potassium tantalum bismuth oxide (K2TaBiO6) (space group P4/mmm, No. 123) was studied in LDA, where its unit cell volume equals 134.1 Å³, its number of formula units Z equals 1 and its volume per atom equals 13.41 Å³. Within PBEsol, yttrium bismuth copper sulfide (YBiCu2S4) (space group P3m1, No. 156) is found to have a conventional cell volume of 161.8 Å³, a number of formula units Z of 1 and a volume per atom of 20.22 Å³. Within r²SCAN+U, AgCu3O2 (space group R-3m) is found to have a cell volume V (hexagonal axes, Z = 3) of 253.6 Å³. Within r2SCAN, molybdenum beryllium carbide (Mo6Be2C7) (space group R3m, No. 160) is found to have a unit cell volume (hexagonal axes, 45 atoms) of 430.2 Å³ and a volume per atom of 9.560 Å³. intermetallic Ru2Pt7 (space group P-31m, No. 162) was studied in HISS, where its volume of the conventional unit cell equals 131.4 Å³, its number of formula units Z equals 1 and its volume per atom equals 14.60 Å³. Within PBE, strontium calcium aluminum silicide (SrCaAl4Si4) (space group P2/m, No. 10) is found to have a unit-cell volume of 219.8 Å³, a number of formula units Z of 1 and a volume per atom of 21.98 Å³. TaGa (space group Cmcm) was studied in PBEsol, where its volume of the unit cell equals 127.7 Å³ and its number of atoms in the cell equals 8. Within LDA, Ga2GeO7Si (space group Cm, No. 8) is found to have a cell volume of 231.5 Å³ and a number of formula units Z of 2. Within PBEsol, D022 NbAl3 (space group I4/mmm) is found to have a conventional cell volume of 125.3 Å³ and a number of formula units Z of 2. Within PBEsol, tantalum tin carbide (TaSnC2) (space group P63mc, No. 186) is found to have a unit cell volume of 120.8 Å³ and a number of atoms in the cell of 8. Within r²SCAN+rVV10, intermetallic Ni2Cu2Zn (space group R-3m, No. 166) is found to have a unit cell volume (hexagonal axes, Z = 3) of 169.4 Å³. Within r²SCAN-L, intermetallic Mg4NiRh (space group Cmmm, No. 65) is found to have a unit cell volume of 199.3 Å³ and a number of formula units Z of 2. 2H-CuGaO2 (space group P63/mmc) was studied in r2SCAN, where its unit cell volume (Z = 2) equals 87.75 Å³ and its volume per atom equals 10.97 Å³. CrPdNi2 (space group F222) was studied in PBEsol, where its volume of the unit cell (16 atoms) equals 189.5 Å³. Within PBEsol, B2MnNiP2 (space group Pm, No. 6) is found to have a volume of the conventional unit cell (6 atoms) of 63.46 Å³. Within PBEsol, CdCuGaHgTe4 (space group I-4, No. 82) is found to have a cell volume of 487.2 Å³ and a number of formula units Z of 2.